Simulation summary

formula & symmetry & theory & result \\
\hline
InCuPbS3 & Cmcm & r2SCAN & formation energy per atom -0.56 eV atom⁻¹ \\
Cu$_5$PS$_4$Cl$_2$ & Amm2 & r2SCAN & normalized first moment of the occupied Cl 3p projected density of states about the VBM -4.05 eV \\
KSbO$_5$H$_4$ & P$\bar{1}$ & r2SCAN & effective hole mass along a direction 2° from the a axis 2.1 m_0; m*$_h$ (20° off [111]) 23 m_0 \\
Y2AgF7 & R-3m & r2SCAN & electron DOS mass m$_{de}$ 0.92 m_0; 300 K effective density of conduction-band states N$_C$ 2.2e+19 cm⁻³; E$_{CB2}$ − E$_{CB1}$ 2.14 eV; m$_h$ 11 m_0; hole density-of-states effective mass 15 m_0; effective density of states in the valence band at 300 K 1.5e+21 cm⁻³ \\
La2GeS & I41/amd & r²SCAN+rVV10 & N(E$_F$) 0.21 per eV per atom \\
Ag6InGa & P4/mmm & r2SCAN & bare intraband plasma frequency ħω_p 8.17 eV; minimum principal-axis bare plasma energy ħω_p,min 8.10 eV; −ε′/ε″ (633 nm) 3.2; solar energy absorption of an opaque layer 15 %; visible light transmittance of a 10 nm film 41 %; bandwidth of hyperbolic dispersion 0.00 eV \\
CuNBr & P2$_1$/c & r²SCAN+rVV10 & hull distance 43 meV atom⁻¹; cohesive energy per atom 3.68 eV atom⁻¹; mass per unit volume 4.09 g/cm³ \\
TcRuLi$_4$O$_6$ & C2 & r2SCAN & rms vibrational amplitude of Li in the a direction at 298 K 0.143 angstrom; rms displacement of Li along the b axis at 298 K 0.108 angstrom; u$_{rms}$,∥c(Li, 298 K) 0.137 angstrom; rms vibrational amplitude of Ru in the a direction at 298 K 0.056 angstrom; rms displacement of Ru along the b axis at 298 K 0.054 angstrom; u$_{rms}$,∥c(Ru, 298 K) 0.061 angstrom \\